Simulation summary

* Mg₅Ga₂ (space group Ibam, orthorhombic): r²SCAN net magnetic moment 0.00 μB/formula unit
* Nb12O29 (space group C2/m): r²SCAN (remark: the magnetic order is undecided) magnetic moment per formula unit 1.41 μB
* KCuHfTeSe₂ (space group Cmcm, orthorhombic): r2SCAN+rVV10 magnetic moment per formula unit 0.00 μB
* BaLa₂O₄ (space group Fd3̄m, cubic): GGA-PBE net magnetic moment 0.00 μB/formula unit